First-principles data

With rev-vdW-DF2, we obtain for stibnite antimony trisulfide a mass density of 4.61 g/cm3 and an energy above the convex hull of competing phases of -72 meV atom⁻¹. When Sb2S3 (Pnma) is measured, the density is 4.6276 g/cm³ (stibnite, 298 K, X-ray diffraction).

Calculations on SrZnO2 [R-3m] (-1% biaxial strain in the (10-10) plane) with HSE06 yield an a-axis lattice constant of 3.846 Å, a cell parameter along the c axis of 17.84 Å, a mass density of 4.075 g/cm3, a mean nearest-neighbor separation of 1.941 Å, a shortest bond length from O to its first coordination sphere of 1.748 Å and a maximum distance from O to its first-shell neighbors of 1.748 Å.

With r2SCAN with HSE06 band edges, we obtain for a vacant silicon site (Va_Si) in MgAg2SiS4 [I-4] (remark: further charges may be stable) an ε(-3/-4) − E_v of 2.54 eV and an E_c − ε(-3/-4) of 0.39 eV.

Calculations on PuTlGeS4 [P-1] with r2SCAN+rVV10 yield a density-of-states mass of conduction electrons of 8.1 m_0, a conduction band effective density of states N_c at room temperature of 5.8e+20 cm⁻³, an energy of the next same-spin conduction band above the lowest conduction band of 0.09 eV, an energy separation to the opposite-spin conduction band minimum of 0.71 eV, a hole eff. mass of 29 m_0 and a m*_DOS,h of 9.2 m_0.

Calculations on Sr2Pd3AgIn4 [P-4m2] with r²SCAN yield a real relative permittivity (n² − k²) at 633 nm of -13 and an imaginary part of the dielectric function at 633 nm of 12.

Calculations on V2TiC3 [C2/m] with r²SCAN yield a mean atoms-in-molecules (AIM) basin volume for Ti of 7.5 Å³, a mean atoms-in-molecules (AIM) basin volume for V of 7.5 Å³ and a mean atoms-in-molecules (AIM) basin volume for C of 11.0 Å³.

With r²SCAN, we obtain for FeSmSi [P4/nmm] (remark: 4f moments left out) a logarithmic derivative of the magnetic moment with respect to volume of 0.84 and a hydrostatic bulk modulus of 85.2 GPa.

With PBEsol, we obtain for the (110) face of GaAu2Mn [Fm-3m] (film thickness 8.9 Å) a magnetic moment of 1.06 μ_B/atom.

Calculations on NaRb2NF6 [Fm-3m] with SCAN+rVV10 yield a formation enthalpy of -1.81 eV atom⁻¹.

Calculations on BaGaSb [P3m1] with mTASK yield a calculated bandgap of 0.50 eV.

With r2SCAN+SOC, we obtain for the (010) face of α-diniobium carbide [Pnma] (film thickness 7.7 Å) (remark: doubtful: it includes the strain energy of another functional's geometry) a surface energy σ of 3.21 J/m2.

Calculations on the (11-20) face of Ni2PdCo3 [P3m1] (film thickness 7.6 Å) with PBEsol yield a magnetic moment of 1.16 μ_B/atom.

With G0W0+BSE, we obtain for pyrite-type GeN2 (uniaxially strained by -1% along [111]) a binding energy of the first direct exciton of 0.321 eV, a R(589 nm) of 19.29 % and a refractive index at 589 nm of 2.566.

Calculations on the (110) face of MnNb5 [P4/mmm] (film thickness 9.0 Å) with HSE06 (remark: doubtful: it includes the strain energy of another functional's geometry) yield a surface energy σ of 2.46 J/m2.

With r²SCAN, we obtain for Sn3Ba2Sb [Fmmm] a density of states at the Fermi energy including spin-orbit interaction of 0.42 per eV per atom.

With r2SCAN+rVV10, we obtain for TeS [P1] a vibrational free energy F_vib at T = 50 K of 27 meV atom⁻¹, a vibrational free energy F_vib at T = 100 K of 21 meV atom⁻¹, a vibrational free energy F_vib at T = 200 K of -4 meV atom⁻¹, a vibrational free energy F_vib at T = 298 K of -40 meV atom⁻¹, a vibrational free energy F_vib at T = 600 K of -193 meV atom⁻¹ and a vibrational free energy F_vib at T = 1000 K of -455 meV atom⁻¹.

With r2SCAN+rVV10, we obtain for Y6AsP2Te3 [C2/m] a per-atom electron population of the occupied Y(4d) states of 2.1, a per-atom electron population of the occupied As(4s) states of 1.5, an As 4s-band center vs. E_F (occupied states) of -11.40 eV, a per-atom electron population of the occupied As(4p) states of 3.9, an As 4p-band center vs. E_F (occupied states) of -3.26 eV and a per-atom electron population of the occupied P(3p) states of 4.0.

With r²SCAN, we obtain for B8 beryllium telluride a per-atom electron population of the occupied Te(5s) states of 1.6, a Te 5s-band center vs. E_F (occupied states) of -11.35 eV, a per-atom electron population of the occupied Te(5p) states of 4.1 and a Te 5p-band center vs. E_F (occupied states) of -3.24 eV.

With r²SCAN, we obtain for Al6Am4PoO12 [I-43m] a density of electronic states at ε_F of 0.026 per eV per atom.

With r²SCAN, we obtain for Al2Ag5Sr [Immm] an average Bader charge of Sr of 1.39 e, an average Bader charge of Ag of -0.70 e and an average Bader charge of Al of 1.04 e.

With PBEsol, we obtain for Ga4InAs5 [I-4] a θ_D^el of 309.6 K.

Calculations on TiZrHfS6 [P3m1] (uniaxially strained by -0.75% along [11-20]) with HISS yield a calculated smallest direct gap of 1.647 eV.

With BLYP, we obtain for Sc3InAl2N6 [P3m1] a calculated smallest direct gap of 1.455 eV.

With PBEsol, we obtain for InCs2H5 [P4/mmm] a static dielectric constant ε_0 of 14.4.